Calculated properties

ScInPo2 (P-3m1) | WC | unit-cell volume: 129.7 Å³ | number of atoms in the cell: 4